Computed values

With r2SCAN meta-GGA, we obtain for Ge4 Ti5 (No. 62) (elements: metals) a lowest E_f (antisite pair) of 4.24 eV.
With DFT (PBEsol), we obtain for D019 LaAl3 (elements: metals) a lowest E_f (antisite pair) of 3.47 eV.